DFT results

r²SCAN+U run on trimanganese tetraoxide (001) (space group I4₁/amd), outermost layer half a plane of Mn, subsurface Mn₂O₄ finished: γ_surf = 0.9 J m-2